DFT results

Ac5Ca10P4NI20 (No. 1), site: Ac5; PBEsol, at the ground state's structure; estimated depth of the Ce³⁺ 5d level below the conduction band edge: 0.27 eV